Calculated properties

r2SCAN+U+rVV10 run on calcium copper oxide (CaCu2O2) (space group I4_1/amd, no. 141) finished: net magnetic moment = 0.00 μB/formula unit
DFT (r2SCAN) run on Rb2TaNbO6 (space group R3m) finished: total magnetic moment = 0.00 μB/formula unit
DFT-PBEsol run on SrMnPbBi (space group I4/mmm) (remark: not the ground state) finished: total spin moment = 3.91 μB per formula unit
DFT (r2SCAN) run on Mg2V2O7 (space group C2/m) finished: magnetic moment = 0.00 μB/formula unit
DFT (r2SCAN) run on uranium palladium antimonide (UPdSb) (space group P6_3/mmc, no. 194) finished: total magnetic moment = 3.01 μB/formula unit
DFT (r2SCAN) run on NaReO4 (space group I-42m) finished: total magnetic moment = 0.00 μB per formula unit
DFT (r2SCAN) run on nickel silicide (Ni4Si3) (space group Pmc2_1, no. 26) finished: total spin moment = 0.00 μB per formula unit
DFT (r2SCAN) run on intermetallic LuPt (space group Pm-3m, no. 221) finished: magnetic moment = 0.00 μB/formula unit
hybrid DFT (HSE06) run on Mo6CoRh (space group Pm-3) (remark: another spin order may be lower) finished: net magnetic moment = 3.41 μB per formula unit
r2SCAN+rVV10 run on cesium silver cerium chloride (Cs2AgCeCl6) (space group Fm-3m, no. 225) (remark: the magnetic order is undecided) finished: net magnetic moment = 1.0 μB/formula unit
r2SCAN+rVV10 run on HfS2 (space group P63/mmc) finished: magnetic moment = 0.00 μB/formula unit
r2SCAN+rVV10 run on potassium cadmium chloride (KCdCl3) (space group R-3, no. 148) finished: magnetic moment = 0.00 μB per formula unit